Computed values

Crystal, Space group, Theory, D(EF) [per eV per atom]
La3MgN (lanthanum magnesium nitride), "Pm-3m, No. 221", r2SCAN+rVV10, 0.85